First-principles data

Crystal; Space group; Functional; Result
Zn2SSe; #186; GGA-PBE; "cell volume 174.2 Å³; number of formula units Z 2"
AgLa3Mg2; #123; SG4; cell volume (Z = 1) 172.2 Å³
Fe4PrP12; #204; revTPSS; cell volume (Z = 2) 464.1 Å³
AlAu6Zr; #123; MACE-MPA-0 (machine-learned potential); "cell volume 144.5 Å³; number of atoms in the cell 8"
Bi4Hg3Sr3; #220; r2SCAN+rVV10; cell volume (40 atoms) 1238 Å³
Mn4Lu2Ba2O11; #65; PBE+U; cell volume (38 atoms) 476.1 Å³
AlInSr2O5; #11; r²SCAN; "cell volume 252.7 Å³; number of formula units Z 2; volume per atom 14.04 Å³"
body-centered cubic Ni; -; CHGNet 0.3.0 (machine-learned potential); "cell volume (2 atoms) 21.61 Å³; volume per atom 10.81 Å³"
PtAlMo6; #200; GGA-PBEsol; "cell volume 120.8 Å³; number of formula units Z 1"
SnZrPb2O6; #123; GGA-PBEsol; cell volume (10 atoms) 138.6 Å³
Pb4GeS4Se; R3m; PET-OMat-S (machine-learned potential); "cell volume (hexagonal axes) 790.8 Å³; number of formula units Z 3"
Bi2FeLa4; #139; r2SCAN+rVV10; "cell volume 438.2 Å³; number of formula units Z 2; volume per atom 31.30 Å³"